Computed values

C<sub>8</sub>H<sub>18</sub>F<sub>6</sub>O<sub>6</sub>P<sub>2</sub>S<sub>2</sub> [No. 166] by r²SCAN+rVV10 => energy above the ground-state hull 279 meV/atom, cohesive energy 4.08 eV per atom, mass per unit volume 1.81 g cm⁻³
Hf<sub>2</sub>MgNa<sub>2</sub>Te<sub>6</sub> [No. 12] by r²SCAN+rVV10 => energy above the ground-state hull 18 meV/atom, cohesive energy 3.98 eV per atom, mass per unit volume 5.95 g cm⁻³, formation energy per atom including spin-orbit coupling -1.025 eV per atom
Rb2Mg3I8 [C2/m] by r²SCAN+rVV10 => energy above the ground-state hull 47 meV/atom, cohesive energy 2.78 eV per atom, mass per unit volume 3.91 g cm⁻³, formation energy per atom including spin-orbit coupling -1.320 eV per atom
KLuPo2 [P63/mmc] by r²SCAN+rVV10 => energy above the ground-state hull 8 meV/atom, cohesive energy 3.88 eV per atom, mass per unit volume 7.23 g cm⁻³, formation energy per atom including spin-orbit coupling -1.170 eV per atom
Co<sub>3</sub>MgSb<sub>3</sub>Ta<sub>2</sub> [No. 9] by r²SCAN => energy above the ground-state hull 0.0 meV/atom, cohesive energy 4.74 eV per atom, mass per unit volume 9.85 g cm⁻³, formation energy per atom including spin-orbit coupling -0.356 eV per atom
Ga<sub>2</sub>Mo<sub>3</sub>O<sub>12</sub> [No. 60] by r²SCAN => energy above the ground-state hull 0.0 meV/atom, cohesive energy 5.41 eV per atom, mass per unit volume 3.79 g cm⁻³
HO<sub>5</sub>VZn<sub>2</sub> [No. 62] by r²SCAN => energy above the ground-state hull 0.0 meV/atom, cohesive energy 4.61 eV per atom, mass per unit volume 4.50 g cm⁻³
BaCaFeF7 [P21/c] by r²SCAN+U => energy above the ground-state hull 27 meV/atom, mass per unit volume 4.26 g cm⁻³
Cl<sub>8</sub>Ge<sub>3</sub>Tl<sub>2</sub> [No. 12] by r²SCAN+rVV10 => energy above the ground-state hull 90 meV/atom, cohesive energy 3.09 eV per atom, mass per unit volume 4.05 g cm⁻³, formation energy per atom including spin-orbit coupling -0.950 eV per atom
Br<sub>6</sub>NaRb<sub>2</sub>Ti [No. 12] by r²SCAN+U+rVV10 => energy above the ground-state hull 1 meV/atom, mass per unit volume 3.85 g cm⁻³
Ga<sub>4</sub>O<sub>7</sub>Sr [No. 31] by r²SCAN => energy above the ground-state hull 67 meV/atom, cohesive energy 4.99 eV per atom, mass per unit volume 4.69 g cm⁻³
Cl<sub>2</sub>CsK<sub>2</sub>ORb [No. 107] by r²SCAN+rVV10 => energy above the ground-state hull 19 meV/atom, cohesive energy 3.10 eV per atom, mass per unit volume 2.92 g cm⁻³
BiRb<sub>4</sub>Se<sub>8</sub>Sm<sub>3</sub> [No. 166] by r²SCAN+rVV10 (remark: 4f levels left out) => energy above the ground-state hull 0.0 meV/atom, mass per unit volume 5.40 g cm⁻³, formation energy per atom including spin-orbit coupling -1.734 eV per atom
CaGeSr [No. 62] by r²SCAN => energy above the ground-state hull 0.0 meV/atom, cohesive energy 3.31 eV per atom, mass per unit volume 3.63 g cm⁻³
O<sub>5</sub>PW [No. 19] by r²SCAN+U => energy above the ground-state hull 0.0 meV/atom, mass per unit volume 5.05 g cm⁻³
Au<sub>2</sub>Cs<sub>3</sub>F [No. 63] by r²SCAN => energy above the ground-state hull 50 meV/atom, cohesive energy 2.78 eV per atom, mass per unit volume 5.64 g cm⁻³, formation energy per atom including spin-orbit coupling -1.105 eV per atom